{"formula": "Cr1 F6 Na1 Pb1", "sg": "P-31c, #163", "xc": "r²SCAN+U", "size of the spin moment per chromium atom with spin-orbit interaction included [Bohr magnetons]": 2.41, "total spin magnetic moment with spin-orbit coupling [μB per formula unit]": 3.00}
{"formula": "Bi2 Ir1 Te6 V1", "sg": "P21, #4", "xc": "r²SCAN+rVV10", "mean atomic volume [Å^3/atom]": 28.8}
{"formula": "Co1 Cr1 Ir3", "sg": "P-1, #2", "xc": "r2SCAN meta-GGA", "total DOS at the Fermi energy calculated with SOC [per eV per atom]": 0.73, "atomisation energy per atom including spin-orbit effects [eV/atom]": 5.54}
{"formula": "C4H6I2N2Zn", "sg": "Cmcm", "case": "at 8 GPa", "xc": "DFT-LDA", "electron effective mass [m_0]": 1.05}
{"formula": "C4 Rh1 Sc3", "sg": "C2/m, #12", "case": "(0 0 1) facet, outermost layer Sc, subsurface Rh and, on the other side, outermost layer 2 C, subsurface 2 Sc, 2 C and Sc", "xc": "r2SCAN meta-GGA", "γ_avg [J m⁻²]": 1.76, "average tensile surface stress (τ_11 + τ_22)/2 [N/m]": 0.3}
{"formula": "non-crystalline Al0.76La0.16Ti0.08O1.54", "xc": "r²SCAN+rVV10", "remark": "a learned potential made the glass", "high-frequency relative permittivity (ε_∞)": 3.26, "static dielectric constant ε_0": 12.7}
{"formula": "As2 O8 Sn1 Sr1", "sg": "P-3, #147", "xc": "r2SCAN meta-GGA", "electron effective mass [m_0]": 0.45}
{"formula": "Au2 Ba1 Ga5", "sg": "C2/m, #12", "xc": "r2SCAN meta-GGA", "rigidity modulus [GPa]": 26.4, "E-modulus [GPa]": 70.1, "Poisson's ratio": 0.33, "crystallographic density D_x [g/cm3]": 8.76, "incompressibility K [GPa]": 65.8, "universal elastic anisotropy (A_U)": 1.2}
{"formula": "C2H24Co2N22O8", "sg": "P-1, #2", "xc": "r²SCAN+rVV10", "⟨q_Bader⟩(Co) [e]": 1.29, "⟨q_Bader⟩(C) [e]": 1.47, "⟨q_Bader⟩(O) [e]": -0.57, "⟨q_Bader⟩(N) [e]": -0.53, "⟨q_Bader⟩(H) [e]": 0.45}
{"formula": "Al1 Ca3 Mg2", "sg": "Cmmm, #65", "xc": "r2SCAN meta-GGA", "ρλ figure of merit along the worst transport axis [×10⁻¹⁶ Ω m²]": 19.7}
{"formula": "Bi2 O7 Sr2", "sg": "Imma, #74", "case": "H in an interstitial position, atomic chemical potentials pinned by the products of host decomposition", "xc": "r²SCAN with HSE06 band edges", "E_f(q = +1, E_F = E_VBM) [eV]": -1.40, "E_f(q = 0, E_F = E_VBM) [eV]": 0.25}
{"formula": "TaRu3Al2", "sg": "P4/mmm", "xc": "r²SCAN+SOC", "mean atomic volume [Å^3/atom]": 14.2}
{"formula": "Mn2F5", "sg": "C2/m", "xc": "r²SCAN+U", "energy relative to the most stable decomposition products [meV/atom]": 9}
{"formula": "In3 Ni2 Sr2", "sg": "C2/m, #12", "xc": "r2SCAN meta-GGA", "shortest Ni–In distance [angstrom]": 2.62, "shortest Sr–Ni distance [angstrom]": 3.04}
{"formula": "Ba3Sc2W2O12", "sg": "Pn-3m", "case": "(100) surface", "xc": "r2SCAN meta-GGA", "remark": "may be polar", "specific surface energy [J m⁻²]": 1.21}
{"formula": "Mg1 Sr2", "sg": "I4/mmm, #139", "xc": "r2SCAN meta-GGA", "interband part of Im ε(ω) at a photon energy of 3 eV": 4.5, "interband part of Im ε(ω) at a photon energy of 5 eV": 1.3}
{"formula": "Co on ZnSe(110)", "xc": "r²SCAN with HSE06 band edges", "remark": "this method failed a lab check: a barrier's change between two contacts on one III–V crystal; this method failed a lab check: a barrier's change between two nitrides or other such compounds on Si or Ge", "Φ_Bn [eV]": 0.84, "Φ_Bp [eV]": 1.45, "observed": "Co on ZnSe: Schottky barrier for electrons 1.72 eV"}
{"formula": "Pm-3m Ni3Ge(100) on P63mc ZnO(10-10)", "xc": "r²SCAN+rVV10", "remark": "this method failed a lab check: work of separation", "work of separation W_sep [J m⁻²]": 2.27}
{"formula": "Mn3 Pd5", "sg": "Cmmm, #65", "xc": "r²SCAN+DMFT at 600 K with a fixed double counting", "daylight transmittance of a 10 nm film of the metal from dynamical mean-field theory [%]": 20, "paramagnetic gap from the DMFT optics calculation [eV]": 0.0, "DMFT optical spectral weight below 0.5 eV relative to band theory [%]": 49, "absorption coefficient at a wavelength of 5000 nm from dynamical mean-field theory [per μm]": 32.2, "DMFT reflectance at 5000 nm [%]": 87, "share of incident solar energy absorbed by a flat surface in DMFT [%]": 35.7}
{"formula": "Ga1 Mg5 Sn1", "sg": "P4/mmm, #123", "xc": "r2SCAN meta-GGA", "remark": "metallic, and in good metals electrons carry most of the heat", "electronic contribution to the thermal conductivity (WF law, PBEsol, 300 K) [W/(m K)]": 43, "ratio of bulk to shear moduli (K/G)": 2.04, "longitudinal sound velocity [km s⁻¹]": 4.85, "shear wave velocity [km s⁻¹]": 2.64, "Debye velocity [km s⁻¹]": 2.95, "θ_Debye [K]": 313, "κ_min [W/(m K)]": 0.72}
{"formula": "Lu1 Ni2 O6 Ta1", "sg": "R3, #146", "xc": "GGA-PBEsol", "Voigt–Reuss–Hill shear modulus [GPa]": 64.49, "Young's modulus (Voigt–Reuss–Hill average) [GPa]": 172.3, "single-crystal elastic constant C11 [GPa]": 262.8, "single-crystal elastic constant C12 [GPa]": 139.4, "single-crystal elastic constant C13 [GPa]": 134.5}
{"formula": "Ce2 Cl6 K1", "sg": "C2/c, #15", "xc": "r²SCAN+U", "net magnetic moment μ [μ_B/atom]": 0.00}
{"formula": "Au5Sn", "sg": "R32", "case": "Ga substituting for Au (next to 10 Au and 2 Sn), 5% Ga", "xc": "GGA-PBEsol", "remark": "doubtful", "density of states within about 0.4 eV of the Fermi energy [states/eV per atom]": 0.251}
{"formula": "KRb3Pd2H4", "sg": "Amm2", "xc": "rev-vdW-DF2", "electron effective mass [m_0]": 0.32}
{"formula": "Sn2O4Se", "sg": "Cm", "xc": "r²SCAN+rVV10", "calculated energy band gap [eV]": 0.00}
{"formula": "Gd1 Se4 Si1 Tl1", "sg": "P21, #4", "xc": "r²SCAN+rVV10", "net magnetic moment μ [μ_B/atom]": 0.00}
{"formula": "Fe5O4F8", "sg": "Cmmm", "xc": "r²SCAN+U", "energy above the convex hull [meV/atom]": 63, "crystallographic density D_x [g/cm3]": 4.28}
{"formula": "GdMnB4", "sg": "Pbam", "xc": "r2SCAN meta-GGA", "V_zz at the Gd nucleus [×10²¹ V/m²]": -3.95, "Gd-site field-gradient asymmetry parameter": 0.51, "magnitude of C_Q(Gd) [MHz]": 121, "frequency of the uppermost Gd NQR line [MHz]": 63.3, "V_zz at the Mn nucleus [×10²¹ V/m²]": 5.67, "Mn-site field-gradient asymmetry parameter": 0.73}
{"formula": "Ba1 I4 K2", "sg": "C2/m, #12", "xc": "r²SCAN+rVV10", "m_h at 3° to [100] [m_0]": 1.5, "m_h* along b [m_0]": 7.8, "effective mass of holes at 3° to the ab-plane normal [m_0]": 25}
{"formula": "Ti5Nb2Mn9Zn2", "sg": "P1", "xc": "r2SCAN meta-GGA", "remark": "the magnetic order is undecided", "net magnetic moment μ [μ_B/atom]": 0.00}
{"formula": "Au1 Ca6 Zn5", "sg": "C2/m, #12", "case": "In replacing Zn (next to 8 Ca), sublattice concentration 1/15", "xc": "GGA-PBEsol", "density of states within about 0.4 eV of the Fermi energy [states/eV per atom]": 0.632}
{"formula": "Sb3 Sn3 Y10", "sg": "P-62m, #189", "xc": "r2SCAN meta-GGA", "interband part of Im ε(ω) at a photon energy of 0.5 eV": 38, "interband part of Im ε(ω) at a photon energy of 0.75 eV": 24, "interband part of Im ε(ω) at a photon energy of 1 eV": 14, "interband part of Im ε(ω) at a photon energy of 1.25 eV": 12, "interband part of Im ε(ω) at a photon energy of 1.5 eV": 18, "interband part of Im ε(ω) at a photon energy of 2 eV": 15}